Calculated properties

Calculations on SrZr₂N₃ (space group P-3m1) with r2SCAN+rVV10 yield a ratio of the second-largest to the largest principal plasma energy of 1.